Simulation summary

Compound; Space group; Case; Functional; Remark; Result
NaV3N4; P-3m1; (01-13) surface; DFT (r2SCAN); -; E_vac − EF 3.60 eV
Hf3MoB4; Pm; -; DFT (r2SCAN); -; "elastic constant C44 223 GPa; elastic constant C55 174 GPa; elastic constant C66 190 GPa; elastic constant C15 18.5 GPa; elastic constant C25 -12.0 GPa; elastic constant C35 5.0 GPa"
BaZnOTe; P63mc; -; r2SCAN and r2SCAN+rVV10; -; "ordinary index of refraction no (E ⊥ c) 2.450; refractive index nc (E ∥ c) 2.141"
Y3Ni4P4; Immm; -; DFT (r2SCAN); -; "elastic constant C44 88.8 GPa; elastic constant C55 111 GPa; elastic constant C66 77.4 GPa"
Cs4NpO5; I4; -; hybrid DFT (HSE06); -; calculated E_gap 3.65 eV
SrNi2Ga9; P6/mmm; -; DFT (r2SCAN); -; "magnitude of CQ(Ni) 5.14 MHz; highest-frequency Ni NQR line 2.57 MHz"
HfTi5C3; P31m; -; DFT (PBEsol); without LO-TO splitting; maximum zone-center phonon frequency (no LO-TO splitting) 672 1/cm
TiAs2O6F2; P-3; -; DFT (LDA); doubtful: it includes the strain energy of another functional's geometry; formation energy per atom -2.09 eV/atom
Li3Ba2NbN4; C2/c; mobile electrons; r2SCAN + SOC; -; "S at carrier concentration 1e+18 cm⁻³ and T = 900 K -782 μV K⁻¹; S at carrier concentration 1e+19 cm⁻³ and T = 900 K -584 μV K⁻¹; S at carrier concentration 1e+20 cm⁻³ and T = 900 K -385 μV K⁻¹; S at carrier concentration 1e+21 cm⁻³ and T = 900 K -187 μV K⁻¹"
InTeS; P2_1/c; hole carriers; HSE06 + SOC; -; "S at carrier concentration 1e+18 cm⁻³ and T = 900 K 8 μV K⁻¹; S at carrier concentration 1e+19 cm⁻³ and T = 900 K 201 μV K⁻¹; S at carrier concentration 1e+20 cm⁻³ and T = 900 K 305 μV K⁻¹; S at carrier concentration 1e+21 cm⁻³ and T = 900 K 113 μV K⁻¹"
calcium tantalum oxynitride; Pmc2_1; -; r2SCAN, corrected for spin-orbit coupling; -; formation energy per atom -2.67 eV/atom
cubic silicon(110)/tetragonal Ga2AsP(112) [zincblende (110)], lattice match 2; -; -; r2SCAN+rVV10 with HSE06 band edges; not checked against measurements; "VBM of the film relative to the substrate -0.06 eV; CBM of the film relative to the substrate -0.70 eV"
Ta3TeI7; P6_3mc; atomically thin sheet, 2 layers; SevenNet-0+D3(BJ) (machine-learned potential); -; cleaving energy 0.36 J m-2
Na4BaP2; R-3m; -; DFT (PBEsol); -; incompressibility 31 GPa
CrSn24Ge7Te32; R3m; -; r2SCAN+rVV10; -; formation energy per atom -0.21 eV/atom
ScVWO7; P1; -; r2SCAN+rVV10; -; calculated min. direct gap 3.41 eV
BiIn3S4; Cc; -; r2SCAN+rVV10; -; "∂Eg/∂p 22.2 meV/GPa; calculated change in band gap per unit volumetric strain -0.79 eV; calculated hydrostatic deformation potential of the lowest direct gap (dE/d ln V) -0.50 eV; bulk modulus B 35.7 GPa"
Co2NiAg3; P3m1; -; DFT (PBEsol); -; "calculated density 10.10 g/cm3; avg. NN distance rNN 2.582 Å; length of lattice vector a 2.681 Å; c-axis length 13.21 Å; mean bond length between the Ag site and its 12 nearest neighbours 2.733 Å"
SrGe2Bi; P4/mmm; -; DFT (r2SCAN); doubtful; mean magnitude of the group velocity on the Fermi surface 5.678 10⁵ m/s
CuZnPdF6; P-31c; -; r2SCAN and HSE06; -; "strongest IR peak position 357 1/cm; band strength A of the most intense IR absorption 1228 km/mol; summed IR intensity ΣI_IR 2095 km/mol; maximum polar-mode LO frequency ωLO 495 1/cm"
BaPd2Ge; R-3m; -; SevenNet-l3i5 (machine-learned potential); -; formation energy per atom -0.66 eV/atom
Li3Np2TiS6; C2/m; -; hybrid DFT (HSE06); -; calculated E_gap 1.08 eV
ZrPtO4; I41md; -; DFT (r2SCAN); -; atomic volume 11.9 A^3/atom
Ti4NbGa3; I4/mcm; -; DFT (r2SCAN); -; atomic volume 16.4 A^3/atom
Rb2Li2Mg3H3F7; I4mm; -; the Bethe-Salpeter equation (on r2SCAN's bands); -; "S1 exciton binding energy (BSE) 1.588 eV; singlet–triplet energy gap ΔEST 1293.2 meV; oscillator strength f of the lowest-energy bright exciton, maximized over light polarization 18.4 per nm³; total oscillator strength per unit volume of the lowest-energy bright exciton 6.13 per nm³; splitting between the lowest singlet and the first non-dark singlet 0.000 meV; first bright exciton energy above S1 0.000 meV"
Li5Cu4P6; Immm; -; DFT (r2SCAN); -; "mean Bader basin volume V_Bader of Li 3.5 Å3; mean Bader basin volume V_Bader of Cu 13.9 Å3; mean Bader basin volume V_Bader of P 23.0 Å3"
barium pyrosulfate; P-1; (001) surface, outermost layer a half layer of Ba, subsurface 3 O, from the bulk band edges; hybrid DFT (HSE06); -; surface IP 7.47 eV
Cs2PtTeSe; Imm2; -; r2SCAN+rVV10; -; "zz component of the Cs electric-field-gradient tensor in its principal axis system 7.77 ×10²¹ V/m²; Cs quadrupolar asymmetry parameter ηQ 0.79; magnitude of CQ(Cs) 0.645 MHz; highest-frequency Cs NQR line 0.129 MHz; zz component of the Te electric-field-gradient tensor in its principal axis system -36.4 ×10²¹ V/m²; Te quadrupolar asymmetry parameter ηQ 0.38"
SrLaCoO4; Cmcm; at 300 K; r2SCAN+U; -; "a-axis lattice thermal conductivity of a single 100 nm grain 3.6 W/(m K); b-axis lattice thermal conductivity of a single 100 nm grain 2.6 W/(m K); lattice thermal conductivity along the c axis within a single 100 nm grain 3.7 W/(m K)"
NaAuPbSe2; P2/c; -; OFR2; -; formation energy per atom -0.61 eV/atom
TiSnPtSe6; P312; atomically thin sheet, 2 layers; rVV10; -; surface IP 5.81 eV
Fr2AgBiBr6; Fm-3m; -; r2SCAN shifted to the HSE06 gap + SOC; -; "refractive index extrapolated to infinite wavelength 2.25; optical dielectric constant 5.04; n at 589 nm 2.60; E_onset (direct absorption, α = 1/μm) 2.44 eV; calculated blueshift of the absorption onset from the bandgap 0.63 eV; E_onset (direct absorption, α = 10/μm) 2.54 eV"